First-principles data

We ran r2SCAN meta-GGA on the IrSr4Zn3 (101) surface [Pm] (slab: large) and found that its adsorption energy of H2O by r2SCAN is -0.91 eV, its adsorption energy of NH3 by r2SCAN is -0.67 eV and its adsorption energy of H2O less that of NH3 by r2SCAN is -0.239 eV.